Simulation summary

Compound & Space group & Method & Magnetic moment [μB per formula unit] \\
\hline
CsLiFe2Cl8 & C2/m & r2SCAN+U+rVV10 & 0.00 \\